{"compound": "palladium pyrophosphate (Pd2P2O7)", "space_group": "C2/c", "method": "r2SCAN + spin-orbit coupling", "valence-band spin-splitting energy [meV]": 0.00, "valence-band spin-splitting strength α_v [eV Å]": 0.00, "spin splitting Δ_CB [meV]": 0.00, "spin-splitting parameter α of the conduction band [eV Å]": 0.00}